[r²SCAN with HSE06 band edges] CaTa2O(P4O13)(P2O7) (space group C2/m, monoclinic), Li at the Ca position (remark: further charges may be stable): E_ZPL (electron capture, initial charge 0) = 2.79 eV, Franck–Condon relaxation energy on electron trapping by the 0 charge state = 1.43 eV, mean phonon energy of the q → q − 1 electron-capture transition with q = 0 = 102 meV, lower bound on the HR factor for electron capture at charge 0 = 14.0, classical electron capture barrier ΔEb (initial charge 0) = 0.32 eV, luminescence peak if a centre of charge 0 captures an electron radiatively = 1.36 eV
[r²SCAN with HSE06 band edges] sulvanite Cu3NbS4 (space group P-43m), Mn on Nb's site: zero-phonon line (ZPL) for hole capture at q = -1 = 1.78 eV, relaxation energy for hole capture in charge state -1 = 0.17 eV, average phonon energy for hole capture in charge state -1 = 35 meV, Huang–Rhys factor S (lower bound, hole capture, q = -1) = 4.7, classical barrier ΔEb for non-radiative hole capture in the -1 charge state = 3.95 eV, photoluminescence peak energy for radiative recombination of a valence-band hole with the defect in charge state -1 = 1.62 eV
[r²SCAN+rVV10 with HSE06 band edges] Y2MgSe4 (space group Fd-3m, cubic), Mg on the Y site (remark: further charges may be stable): E_ZPL (electron capture, initial charge 0) = 1.74 eV, Franck–Condon relaxation energy on electron trapping by the 0 charge state = 0.61 eV, mean phonon energy of the q → q − 1 electron-capture transition with q = 0 = 21 meV, lower bound on the HR factor for electron capture at charge 0 = 29.2, classical electron capture barrier ΔEb (initial charge 0) = 0.52 eV, luminescence peak if a centre of charge 0 captures an electron radiatively = 1.13 eV
[r²SCAN with HSE06 band edges] Pr4Ga2O9 (space group P21/c, monoclinic), Mg at the Ga position, reduced coordinates (0.15, 0.19, 0.62), position 4e (remark: further charges may be stable): E_ZPL (electron capture, initial charge 0) = 3.92 eV, Franck–Condon relaxation energy on electron trapping by the 0 charge state = 1.25 eV, mean phonon energy of the q → q − 1 electron-capture transition with q = 0 = 50 meV, lower bound on the HR factor for electron capture at charge 0 = 25.1, classical electron capture barrier ΔEb (initial charge 0) = 1.43 eV, luminescence peak if a centre of charge 0 captures an electron radiatively = 2.67 eV
[r²SCAN with HSE06 band edges] PKU-5 (Al4B6O15), O vacancy, site 9b at 0.07 0.68 0.26 (remark: further charges may be stable): E_ZPL (electron capture, initial charge +1) = 4.35 eV, Franck–Condon relaxation energy on electron trapping by the +1 charge state = 2.09 eV, mean phonon energy of the q → q − 1 electron-capture transition with q = +1 = 91 meV, lower bound on the HR factor for electron capture at charge +1 = 22.9, classical electron capture barrier ΔEb (initial charge +1) = 0.61 eV, luminescence peak if a centre of charge +1 captures an electron radiatively = 2.26 eV
[r²SCAN with HSE06 band edges] K3Zn2F7 (space group I4/mmm), Zn on K's site, site 4e at 0 0 0.18: zero-phonon line (ZPL) for hole capture at q = -1 = 4.35 eV, relaxation energy for hole capture in charge state -1 = 1.79 eV, average phonon energy for hole capture in charge state -1 = 30 meV, Huang–Rhys factor S (lower bound, hole capture, q = -1) = 59.7, classical barrier ΔEb for non-radiative hole capture in the -1 charge state = 0.92 eV, photoluminescence peak energy for radiative recombination of a valence-band hole with the defect in charge state -1 = 2.56 eV
[r²SCAN with HSE06 band edges] KBOF2 (space group P21/c, monoclinic), vacant F site, reduced coordinates (0.49, 0.65, 0.07), position 4e (remark: further charges may be stable): zero-phonon line (ZPL) for hole capture at q = 0 = 5.88 eV, relaxation energy for hole capture in charge state 0 = 2.77 eV, average phonon energy for hole capture in charge state 0 = 93 meV, Huang–Rhys factor S (lower bound, hole capture, q = 0) = 29.6, classical barrier ΔEb for non-radiative hole capture in the 0 charge state = 0.88 eV, photoluminescence peak energy for radiative recombination of a valence-band hole with the defect in charge state 0 = 3.11 eV
[DD-RSH-CAM] Li2TaNbO6 (space group R3, rhombohedral), W at the Ta position: zero-phonon line (ZPL) for hole capture at q = 0 = 4.61 eV, relaxation energy for hole capture in charge state 0 = 1.12 eV, average phonon energy for hole capture in charge state 0 = 90 meV, Huang–Rhys factor S (lower bound, hole capture, q = 0) = 12.5, classical barrier ΔEb for non-radiative hole capture in the 0 charge state = 2.74 eV, photoluminescence peak energy for radiative recombination of a valence-band hole with the defect in charge state 0 = 3.50 eV
[r²SCAN with HSE06 band edges] T-yttrium niobate, F at the O position: zero-phonon line (ZPL) for hole capture at q = 0 = 4.12 eV, relaxation energy for hole capture in charge state 0 = 0.98 eV, average phonon energy for hole capture in charge state 0 = 73 meV, photoluminescence peak energy for radiative recombination of a valence-band hole with the defect in charge state 0 = 3.14 eV, emission linewidth at 300 K for hole capture by the 0 charge state = 0.67 eV
[r²SCAN with HSE06 band edges] Lu2Ti4O11 (space group C2/c, monoclinic), Ti self-interstitial (remark: further charges may be stable): zero-phonon line (ZPL) for hole capture at q = +3 = 3.37 eV, relaxation energy for hole capture in charge state +3 = 1.20 eV, photoluminescence peak energy for radiative recombination of a valence-band hole with the defect in charge state +3 = 2.17 eV, emission linewidth at 300 K for hole capture by the +3 charge state = 0.77 eV
[r²SCAN with HSE06 band edges] Zn2TaN3 (space group Cmc21), N vacancy, site 8b at 0.16 0.17 0.38: zero-phonon line (ZPL) for hole capture at q = 0 = 2.49 eV, relaxation energy for hole capture in charge state 0 = 0.41 eV, average phonon energy for hole capture in charge state 0 = 61 meV, Huang–Rhys factor S (lower bound, hole capture, q = 0) = 6.8, classical barrier ΔEb for non-radiative hole capture in the 0 charge state = 2.61 eV, photoluminescence peak energy for radiative recombination of a valence-band hole with the defect in charge state 0 = 2.08 eV
[r²SCAN with HSE06 band edges] Nb2Pd3Se8 (space group Pbam), Pd vacancy, site 2a at 0 0 0: zero-phonon line (ZPL) for hole capture at q = -1 = 0.62 eV, relaxation energy for hole capture in charge state -1 = 0.08 eV, photoluminescence peak energy for radiative recombination of a valence-band hole with the defect in charge state -1 = 0.54 eV, emission linewidth at 300 K for hole capture by the -1 charge state = 0.15 eV
[r²SCAN with HSE06 band edges] Tb3WO6(BO3) (space group P63, hexagonal), Be at the B position: E_ZPL (electron capture, initial charge 0) = 3.61 eV, Franck–Condon relaxation energy on electron trapping by the 0 charge state = 1.44 eV, mean phonon energy of the q → q − 1 electron-capture transition with q = 0 = 61 meV, lower bound on the HR factor for electron capture at charge 0 = 23.5, classical electron capture barrier ΔEb (initial charge 0) = 0.82 eV, luminescence peak if a centre of charge 0 captures an electron radiatively = 2.17 eV
[r²SCAN with HSE06 band edges] BaLa2ZnO5 (space group I4/mcm), Eu on La's site: zero-phonon line (ZPL) for hole capture at q = -1 = 2.73 eV, relaxation energy for hole capture in charge state -1 = 0.78 eV, average phonon energy for hole capture in charge state -1 = 47 meV, Huang–Rhys factor S (lower bound, hole capture, q = -1) = 16.4, classical barrier ΔEb for non-radiative hole capture in the -1 charge state = 1.22 eV, photoluminescence peak energy for radiative recombination of a valence-band hole with the defect in charge state -1 = 1.95 eV
[r²SCAN with HSE06 band edges] Sc11Nb3O24 (space group P1, triclinic), Sc self-interstitial (remark: further charges may be stable): zero-phonon line (ZPL) for hole capture at q = +2 = 3.68 eV, relaxation energy for hole capture in charge state +2 = 0.78 eV, average phonon energy for hole capture in charge state +2 = 77 meV, Huang–Rhys factor S (lower bound, hole capture, q = +2) = 10.2, photoluminescence peak energy for radiative recombination of a valence-band hole with the defect in charge state +2 = 2.90 eV
[r²SCAN with HSE06 band edges] YOF (space group Pnma), C on O's site: E_ZPL (electron capture, initial charge +4) = 3.88 eV, Franck–Condon relaxation energy on electron trapping by the +4 charge state = 1.61 eV, mean phonon energy of the q → q − 1 electron-capture transition with q = +4 = 87 meV, classical electron capture barrier ΔEb (initial charge +4) = 0.80 eV, luminescence peak if a centre of charge +4 captures an electron radiatively = 2.27 eV, photoluminescence linewidth at 300 K for recombination of a conduction-band electron with the defect in charge state +4 = 0.91 eV